Computed values

Task: estimate the SCAN result for LaSb$_{2}$O$_{4}$I (P4/mmm).
Answer: volume of the conventional unit cell (Z = 1) 146.3 Å³

Task: estimate the WC result for Pb$_{2}$SSe (P3m1) (remark: doubtful).
Answer: unit cell volume (4 atoms) 111.8 Å³